Simulation summary

Ca8Sn15SiO40 in No. 8 was studied in DFT-HSE06, where its magnetic moment equals 0.00 μB/formula unit.

Within vdW-DF-cx, PbO2 in P-3m1 is found to have a magnetic moment of 0.00 μB/formula unit.

KCo2As2 in No. 139 was studied in r2SCAN+rVV10, where its magnetic moment equals 0.00 μB/formula unit.

ZrMn6GaPb5 in No. 187 was studied in PBEsol+SOC (remark: not the ground state), where its magnetic moment equals 19.04 μB/formula unit.